Simulation summary

Within HSE06, interstitial O in amorphous WO3 (remark: this method missed its lab check; a learned potential made the glass; only 3 of 6 sites gave a value) is found to have a standard deviation over sites of the vertical charge transition level above the VBM, charge -2 to -1 of 0.37 eV.